crystal & symmetry & case & theory & remark & result \\
\hline
RbMoO3(IO3) & Pna21 & Ba on Rb's site & r²SCAN with HSE06 band edges & further charges may be stable & unpaired electron count at charge +1 0.00; unpaired electron count at charge 0 1 \\
SrZn2(AsO4)2 & P21/c & As vacancy, site 4e at 0.45 0.7 0.06 & r²SCAN with HSE06 band edges & - & unpaired electron count at charge -3 0.00; unpaired electron count at charge -5 0.00 \\
AgMg2InTe4 & I-42m & Mg vacancy & r²SCAN+rVV10 with HSE06 band edges & further charges may be stable & unpaired electron count at charge -1 1; unpaired electron count at charge -2 0.00 \\
Bi$_2$O$_2$(SeO$_4$) & #68 & magnesium on the bismuth site (MgBi) & r²SCAN with HSE06 band edges & - & unpaired electron count at charge +2 1; unpaired electron count at charge +1 0.00; unpaired electron count at charge -1 0.00 \\
ZnZrNb$_2$O$_8$ & #3 & zirconium antisite on the zinc site (ZrZn) & r²SCAN with HSE06 band edges & further charges may be stable & unpaired electron count at charge +2 0.00; unpaired electron count at charge +1 1 \\
KNaNdTaO$_5$ & #129 & barium on the potassium site (BaK) & r²SCAN with HSE06 band edges & further charges may be stable & unpaired electron count at charge +1 0.00; unpaired electron count at charge 0 1 \\
C$_{13}$H$_{11}$ClCuN$_3$ & #36 & sulfur on the chlorine site (SCl) & r²SCAN+rVV10 with HSE06 band edges & further charges may be stable & unpaired electron count at charge 0 1; unpaired electron count at charge -1 0.00 \\
Sr$_3$As$_4$ & #43 & germanium on the arsenic site (GeAs), 16b position, fractional coordinates 0.09, 0.5, 0.0 & r²SCAN+rVV10 with HSE06 band edges & - & unpaired electron count at charge +1 0.00; unpaired electron count at charge 0 1; unpaired electron count at charge -1 0.00 \\
CsBiF6 & R-3 & Zr on Bi's site & r²SCAN with HSE06 band edges & - & unpaired electron count at charge +1 0.00; unpaired electron count at charge 0 1; unpaired electron count at charge -1 0.00 \\
CsNO$_2$ & #152 & missing oxygen atom (VO) & r²SCAN with HSE06 band edges & - & unpaired electron count at charge +1 1; unpaired electron count at charge 0 2 \\
SrSiO3 & P-1 & La on Sr's site, site 2i at 0.24 0.25 1.0 & r²SCAN with HSE06 band edges & further charges may be stable & unpaired electron count at charge +1 0.00; unpaired electron count at charge 0 1 \\
bixbyite Y$_2$O$_3$ & - & magnesium at an interstitial site ($\mathrm{Mg_{i}}$) & r²SCAN with HSE06 band edges & - & unpaired electron count at charge +2 0.00; unpaired electron count at charge +1 1 \\
Cd2GeSiP4 & I-4 & Ge vacancy & r²SCAN with HSE06 band edges & - & unpaired electron count at charge +2 0.00; unpaired electron count at charge +1 1; unpaired electron count at charge 0 0.00; unpaired electron count at charge -1 1; unpaired electron count at charge -2 0.00; unpaired electron count at charge -3 1 \\
CuPt-ordered Ga$_{0.5}$Al$_{0.5}$As & #160 & missing arsenic atom (VAs), at (0, 0, 0.62), Wyckoff 3a & r²SCAN with HSE06 band edges & further charges may be stable & unpaired electron count at charge +3 0.00; unpaired electron count at charge +1 0.00; unpaired electron count at charge -1 0.00; unpaired electron count at charge -2 1; unpaired electron count at charge -3 0.00 \\
TlDySe$_2$ & #166 & fluorine on the selenium site (FSe) & r²SCAN+rVV10 with HSE06 band edges & - & unpaired electron count at charge +1 0.00; unpaired electron count at charge 0 1; unpaired electron count at charge -1 0.00 \\
ordered MgTe$_{0.75}$S$_{0.25}$ & #31 & fluorine on the tellurium site (FTe), at (0, 0.16, 0.61), Wyckoff 2a & r²SCAN+rVV10 with HSE06 band edges & - & unpaired electron count at charge +1 0.00; unpaired electron count at charge 0 1; unpaired electron count at charge -1 0.00 \\
Cu2HgSiTe3S & Cm & Co on Cu's site & r²SCAN+rVV10 with HSE06 band edges & further charges may be stable & unpaired electron count at charge +1 3; unpaired electron count at charge 0 2 \\
MgSn$_2$O$_5$ & #63 & chlorine on the oxygen site (ClO), Wyckoff position 8f (0, 0.05, 0.12) & r²SCAN with HSE06 band edges & further charges may be stable & unpaired electron count at charge +1 0.00; unpaired electron count at charge 0 1 \\
pseudocubic Si3P4 & P-43m & V on Si's site & r²SCAN with HSE06 band edges & - & unpaired electron count at charge 0 1 \\
ferroelectric LiNbO$_3$ & - & antimony on the niobium site (SbNb) & r²SCAN with HSE06 band edges & further charges may be stable; Its formation energy is below zero at every Fermi level, so either the crystal takes up this defect in bulk, or a competing phase that would limit it isn't listed & unpaired electron count at charge +4 0.00; unpaired electron count at charge +1 1; unpaired electron count at charge 0 0.00 \\
MgCdZn$_2$Te$_4$ & #121 & missing zinc atom (VZn) & r²SCAN+rVV10 with HSE06 band edges & further charges may be stable & unpaired electron count at charge +2 0.00; unpaired electron count at charge 0 0.00; unpaired electron count at charge -1 1; unpaired electron count at charge -2 0.00 \\
Sr3WN4 & Pmn21 & Ce on Sr's site, site 4b at 0.24 0.33 0.5 & r²SCAN with HSE06 band edges & further charges may be stable & unpaired electron count at charge +2 0.00; unpaired electron count at charge +1 1; unpaired electron count at charge 0 2 \\
C$_{22}$H$_{24}$N$_4$O$_4$Zn & #2 & missing hydrogen atom (VH), Wyckoff 2i, at 0.35 0.5 0.93 in direct coordinates & r²SCAN+rVV10 with HSE06 band edges & - & unpaired electron count at charge +1 0.00; unpaired electron count at charge 0 1; unpaired electron count at charge -1 0.00 \\
alpha-PbO & - & thallium on the lead site (TlPb) & r²SCAN+rVV10 with HSE06 band edges & further charges may be stable & unpaired electron count at charge 0 1; unpaired electron count at charge -1 0.00 \\
Ca$_5$(BO$_3$)$_3$F & #8 & lithium on the calcium site (LiCa), 4b position, fractional coordinates 0.23, 0.18, 0.64 & r²SCAN with HSE06 band edges & further charges may be stable & unpaired electron count at charge 0 1; unpaired electron count at charge -1 0.00 \\
Bi$_7$Ta$_3$O$_{18}$ & #1 & tungsten on the tantalum site (WTa), at (0.83, 0.65, 0.79), Wyckoff 1a & r²SCAN with HSE06 band edges & - & unpaired electron count at charge +1 0.00; unpaired electron count at charge 0 1; unpaired electron count at charge -1 0.00 \\
Ca$_2$HfO$_4$ & #55 & calcium antisite on the hafnium site (CaHf) & r²SCAN with HSE06 band edges & further charges may be stable & unpaired electron count at charge -1 1; unpaired electron count at charge -2 0.00 \\
CdBe$_2$Se$_3$ & #43 & lithium on the cadmium site (LiCd) & r²SCAN with HSE06 band edges & further charges may be stable & unpaired electron count at charge 0 1; unpaired electron count at charge -1 0.00 \\
ScInS$_3$ & #36 & missing scandium atom (VSc) & r²SCAN+rVV10 with HSE06 band edges & further charges may be stable & unpaired electron count at charge +3 0.00; unpaired electron count at charge +1 0.00; unpaired electron count at charge -1 0.00; unpaired electron count at charge -2 1; unpaired electron count at charge -3 0.00 \\
Mg2CdS3 & Fdd2 & Li on Cd's site & r²SCAN with HSE06 band edges & - & unpaired electron count at charge +1 0.00; unpaired electron count at charge 0 1; unpaired electron count at charge -1 0.00 \\
CuInZrSe$_3$ & #63 & niobium on the zirconium site (NbZr) & r²SCAN with HSE06 band edges & - & unpaired electron count at charge +1 0.00; unpaired electron count at charge 0 1 \\
Ca$_3$VN$_3$ & #63 & missing vanadium atom ($\mathrm{Va_{V}}$) & r²SCAN with HSE06 band edges & - & unpaired electron count at charge +3 0.00; unpaired electron count at charge +2 1; unpaired electron count at charge 0 1; unpaired electron count at charge -1 0.00 \\